formula	symmetry	theory	remark	result
tetragonal aluminum antimonide (AlSb)	I4̄m2	PET-OMAD-S (machine-learned potential)	-	unit cell volume (4 atoms) 90.57 Å³
tetragonal Sc₄SiPS₂	I4̄m2	DFT-PBEsol	-	unit-cell volume (16 atoms) 287.8 Å³
hexagonal intermetallic SrMg₄Ti	P6̄m2	SevenNet-l3i5 (machine-learned potential)	-	conventional cell volume 320.6 Å³; number of atoms in the cell 12
hexagonal intermetallic CeCdTl	P6₃/mmc	DFT (r2SCAN)	-	volume of the unit cell (Z = 2) 163.8 Å³; volume per atom 27.30 Å³
orthorhombic Ti₂RhNiAg₂Al₂	F222	PET-OMat-S (machine-learned potential)	-	unit cell volume (Z = 8) 989.9 Å³; volume per atom 15.47 Å³
monoclinic titanium tin oxide (TiSn₂O₆)	C2	DFT-PBEsol	-	unit cell volume 230.9 Å³; number of atoms in the cell 18
Sc3In2N5	I4/mmm	DFT-PBE	-	unit cell volume 242.8 Å³; number of formula units Z 2
hexagonal close-packed Tl	-	optB86b-vdW	-	volume of the conventional unit cell 59.38 Å³; number of atoms in the cell 2; volume per atom 29.69 Å³
monoclinic magnesium chromium niobium oxide (Mg₂CrNb₂O₈)	C2/c	DFT (r2SCAN)	-	cell volume (Z = 4) 570.4 Å³
monoclinic mercury bromide (HgBr₃)	C2	MS-PBEl	doubtful: it relaxed to a cell whose proportions differ from the given one's by over 8%	unit-cell volume (Z = 4) 761.4 Å³
monoclinic calcium indium selenide (CaIn₄Se₇)	C2	DFT (r2SCAN)	-	unit cell volume (24 atoms) 748.8 Å³; volume per atom 31.20 Å³
orthorhombic RaCaSiO₄	Pnma	DFT (r2SCAN)	-	unit cell volume (28 atoms) 428.4 Å³